First-principles data

At the DFT-r2SCAN level, hexagonal CsLuTe$_2$ (P6$_3$/mmc, no. 194) shows a density ρ of 6.06 g/cm3, a decomposition energy (negative if stable) of 18 meV/atom and a cohesive energy E$_c$ of 3.94 eV per atom.
At the r²SCAN+rVV10 level, rhombohedral MgV$_3$O$_6$ (R3, no. 146) shows a density ρ of 4.63 g/cm3, a cohesive energy E$_c$ of 6.14 eV per atom and a D(E$_F$) of 0.601 per eV per atom.